Simulation summary

| crystal | symmetry | method | result |
|---|---|---|---|
| MoVNb | P3m1 | r2SCAN | unit cell volume 46.81 Å³; number of atoms in the cell 3 |
| Ni4GeSi3 | P4mm | MACE-MPA-0 (machine-learned potential) | unit cell volume 95.57 Å³; number of formula units Z 1 |
| KI | Fm-3m | PBE | unit cell volume (Z = 4) 370.4 Å³ |
| PtCoMoTa | Pmmm | PET-OMat-S (machine-learned potential) | unit cell volume 59.14 Å³; number of formula units Z 1 |
| C1b SnPtMn | - | PBE | unit cell volume 240.1 Å³; number of atoms in the cell 12 |
| Ge$_{2}$ZrNbO$_{6}$ | Pmm2 | r2SCAN | unit cell volume (Z = 1) 136.7 Å³; volume per atom 13.67 Å³ |
| potassium metagallate | P$\bar{3}$m1 | PET-MAD-S 1.6 (machine-learned potential) | unit cell volume 48.68 Å³; number of atoms in the cell 4 |
| BaPd | Cmcm | PBEsol | unit cell volume 230.9 Å³; number of formula units Z 4 |